Calculated properties

formula & space group & system & measured & method & remark & E_form [eV/atom] \\
\hline
F5MoNaORb2 & Fmm2, orthorhombic & - & - & r2SCAN+U & - & -2.8 \\
FO3SeY & P21/m, monoclinic & - & - & r2SCAN & - & -2.6 \\
Al7Mg3Pt4 & C2/m, monoclinic & - & - & r2SCAN & - & -0.7 \\
Ca3Co2O7 & Cmc21, orthorhombic & - & - & r2SCAN & - & -2.2 \\
CrRh5Zn2 & I4/mmm, tetragonal & - & - & r2SCAN & - & -0.2 \\
AuGa3Mg3Pd2 & P-62m, hexagonal & - & - & r2SCAN & - & -0.5 \\
MgN4Nb2 & Cmcm, orthorhombic & - & - & r2SCAN & - & -1.1 \\
Ru2W3 & R-3m, rhombohedral & - & - & LAK & doubtful: it includes the strain energy of another functional's geometry & 0.3 \\
CuS2Sc6Se3 & C2/m, monoclinic & - & - & r2SCAN & - & -1.7 \\
K2SSe3SrZn2 & P1, triclinic & P1 ordering, 41% unlike pairs & - & SevenNet-0 (machine-learned potential) & - & -1.2 \\
AsBa3Br3P2Sr3 & Cm, monoclinic & - & - & PBEsol & - & -1.6 \\
AlB4Cd & P6/mmm, hexagonal & - & - & TM & - & 0.1 \\
AmGaO3 & P63/mmc, hexagonal & - & - & r2SCAN & - & -2.6 \\
Al2CuHO4 & P21/m, monoclinic & - & - & r2SCAN+D4 & - & -2.4 \\
AuTi2V & P4/mmm, tetragonal & - & - & PBEsol & - & -0.3 \\
Ag3BiS2Te2 & C2, monoclinic & - & - & PBEsol & - & 0.0 \\
HfZrSi2As2 & P4mm & - & - & OFR2 & - & -0.8 \\
AlHgY2 & P4/mmm, tetragonal & - & - & HSE06 & doubtful: it includes the strain energy of another functional's geometry & -0.6 \\
Br4CdK2 & C2/m, monoclinic & - & - & vdW-DF2 & - & -1.6 \\
NO2SY3 & P63mc, hexagonal & - & - & HSE06 & - & -2.8 \\
InRhSn2 & Cmcm, orthorhombic & - & - & r2SCAN & - & -0.2 \\
TiIrRhZn & F-43m & - & - & SCAN & doubtful: it includes the strain energy of another functional's geometry & -0.9 \\
Ba2InSn2 & C2/m & - & - & r2SCAN & - & -0.7 \\
Ti4CoNi7 & P2/m & - & - & TM & doubtful: it includes the strain energy of another functional's geometry & -0.3 \\
I6InK3Tl2 & C2/m, monoclinic & - & - & r2SCAN+rVV10 & - & -1.1 \\
Al6CuSi2 & P-62m, hexagonal & - & - & r2SCAN & - & 0.0 \\
Mn3B4 & Immm & - & formation enthalpy -236.4 kJ/mol (orthorhombic, 298 K) & r2SCAN & doubtful: it includes the strain energy of another functional's geometry & -0.4 \\
AuBr7Te & P-1, triclinic & - & - & r2SCAN+rVV10 & - & -0.3 \\
LaPt2Cu2 & P4/mmm & - & - & PBEsol & - & -0.6 \\
BaP2Rh3 & C2/m, monoclinic & - & - & r2SCAN & - & -0.9 \\
FeRh2 & I4/mmm, tetragonal & - & - & r2SCAN & - & -0.1 \\
Rb2CaEuBi2 & P-4m2 & - & - & r2SCAN+rVV10 & - & -0.8 \\